Computed values

SrHg (space group Pm-3m) was studied in r2SCAN meta-GGA, where its cell volume (Z = 1) equals 62.50 Å³ and its volume per atom equals 31.25 Å³.

Within revPBE+D3(BJ), S (space group P3221) is found to have a cell volume of 66.20 Å³ and a number of atoms in the cell of 3.